Calculations on AgAu3Zn5 (space group P63/mcm) with r²SCAN yield a Re(ε) at 633 nm of -24 and an imaginary part of the dielectric constant at a wavelength of 633 nm of 18. With r2SCAN+rVV10, we obtain for Pt2IrTe6 (space group C2/m) a Re(ε) at 633 nm of 8.4 and an imaginary part of the dielectric constant at a wavelength of 633 nm of 17. Calculations on LaNiPd2Ga4 (space group R-3m) with r²SCAN yield a Re(ε) at 633 nm of -0.98 and an imaginary part of the dielectric constant at a wavelength of 633 nm of 15. With r²SCAN, we obtain for ScTa2C3 (space group Immm) a Re(ε) at 633 nm of 5.5 and an imaginary part of the dielectric constant at a wavelength of 633 nm of 7.1. With r²SCAN, we obtain for PdCu4Al5 (space group P4/mmm) a Re(ε) at 633 nm of -13 and an imaginary part of the dielectric constant at a wavelength of 633 nm of 29. With r²SCAN, we obtain for FeCoRh2 (space group I-4m2) a Re(ε) at 633 nm of -3.7 and an imaginary part of the dielectric constant at a wavelength of 633 nm of 36. With r²SCAN, we obtain for BiZrSi2O8 (space group I-4m2) a Re(ε) at 633 nm of 3.6 and an imaginary part of the dielectric constant at a wavelength of 633 nm of 1.1. Calculations on V2PtGa (space group P4/mmm) with r²SCAN yield a Re(ε) at 633 nm of -1.4 and an imaginary part of the dielectric constant at a wavelength of 633 nm of 24. Calculations on ordered Mg1.5Zn0.5Ag (space group Cmmm) with r²SCAN yield a Re(ε) at 633 nm of -27 and an imaginary part of the dielectric constant at a wavelength of 633 nm of 19. With r²SCAN, we obtain for CrTiN2 (space group R-3m) a Re(ε) at 633 nm of 0.76 and an imaginary part of the dielectric constant at a wavelength of 633 nm of 9.4. Calculations on Rh2ZrGe (space group Cmcm) with r²SCAN yield a Re(ε) at 633 nm of 5.7 and an imaginary part of the dielectric constant at a wavelength of 633 nm of 20. With r2SCAN+rVV10, we obtain for Y6AuTe3S2 (space group C2/m) a Re(ε) at 633 nm of 0.13 and an imaginary part of the dielectric constant at a wavelength of 633 nm of 7.8. With r2SCAN+rVV10, we obtain for Ba2Pt4AgBi3 (space group P-4m2) a Re(ε) at 633 nm of 2.6 and an imaginary part of the dielectric constant at a wavelength of 633 nm of 18. Calculations on La2Mg4RhAu (space group Amm2) with r²SCAN yield a Re(ε) at 633 nm of -3.3 and an imaginary part of the dielectric constant at a wavelength of 633 nm of 21. With r²SCAN, we obtain for MgIn6Sn (space group P4/mmm) a Re(ε) at 633 nm of -44 and an imaginary part of the dielectric constant at a wavelength of 633 nm of 18. Calculations on Sc6GeTe2Se3 (space group C2/m) with r²SCAN yield a Re(ε) at 633 nm of 4.3 and an imaginary part of the dielectric constant at a wavelength of 633 nm of 7.5.